Calculated properties

Within r²SCAN+rVV10, Ag2TeS3 in No. 36 is found to have an electron density of states mass of 2.3 m_e, an effective density of conduction states at 300 K of 9e+19 per cm³, a distance to the next conduction band of 0.00 eV, a hole mass of 1.5 m_e, a hole density of states mass of 2.4 m_e and an effective density of valence states at 300 K of 9.3e+19 per cm³.
ZnGaAlTe4 in No. 82 was studied in fully quasi-harmonic phonons in HSE06 (with r²SCAN's k-mesh correction), where its mean linear thermal expansion at 300 K in the full quasi-harmonic approximation by HSE06 equals 9.6 10⁻⁶/K.